Simulation summary

Crystal & Space group & Functional & Result \\
\hline
Ba$_4$Rh$_5$Zn$_3$ intermetallic & Amm2 & r2SCAN meta-GGA & conventional cell volume (Z = 2) 511.2 Å³; volume per atom 21.30 Å³ \\
In$_2$SeBr$_4$ & I4/mmm & B1WC & unit cell volume (14 atoms) 461.3 Å³ \\
SmCuSb$_2$ (samarium copper antimonide) & P4/nmm & DFT (PBEsol) & volume of the conventional unit cell 180.2 Å³; number of atoms in the cell 8; volume per atom 22.53 Å³ \\
CaNbP$_2$ (calcium niobium phosphide) & R-3m & DFT (PBEsol) & unit cell volume (hexagonal axes, 12 atoms) 224.1 Å³ \\
Ba$_5$In$_4$Te$_4$S$_7$ & Imm2 & r2SCAN meta-GGA & cell volume 1304 Å³; number of formula units Z 2; volume per atom 32.59 Å³ \\
Pb3HgS4 & R-3m & PET-OMat-S (machine-learned potential) & unit-cell volume (hexagonal axes, Z = 3) 615.1 Å³; volume per atom 25.63 Å³ \\
F & I4/m & rev-vdW-DF2 & volume of the unit cell 244.5 Å³; number of atoms in the cell 16 \\
rock-salt GaAs & Fm-3m & LAK & conventional cell volume 158.0 Å³; number of atoms in the cell 8 \\
Rh$_3$Cu$_2$Al$_5$ intermetallic & R-3m & r2SCAN meta-GGA & unit cell volume (hexagonal axes) 395.1 Å³; number of atoms in the cell 30 \\
graphite (C) & P6$_3$/mmc & optB88-vdW & unit cell volume (4 atoms) 34.91 Å³ \\
Ca$_2$PuO$_4$ (calcium plutonium oxide) & Pbam & r2SCAN+U & unit cell volume 200.6 Å³; number of atoms in the cell 14; volume per atom 14.33 Å³ \\
Tl$_2$Cu$_3$FeSe$_4$ (thallium copper iron selenide) & P4$_2$/mcm & r2SCAN+rVV10 & unit-cell volume 424.4 Å³; number of formula units Z 2 \\